First-principles data

## Al<sub>2</sub>BiAs (space group I-42d, tetragonal)
r2SCAN, intrinsic part, bands filled at 300 K results
σ<sub>SH</sub> (r2SCAN, spin ∥ spin current): 2 ħ/e S/cm
spin-Hall conductivity (SHC) at the r²SCAN level: 2 ħ/e S/cm